| formula | symmetry | theory | mean static relative permittivity ε_s | mean polar phonon frequency [meV] | mean phonon energy [meV] |
|---|---|---|---|---|---|
| corundum-type indium oxide | - | DFT-r2SCAN | 11.9 | 68 | 41 |
| Ca2NF | Fd-3m | DFT-r2SCAN | 20.0 | 52 | 32 |
| ordered In₀.₇₅Al₀.₂₅N | Cm | DFT-r2SCAN | 11.6 | 77 | 47 |
| CaIn₂P₂ | P6₃/mmc | DFT-r2SCAN | 17.1 | 39 | 22 |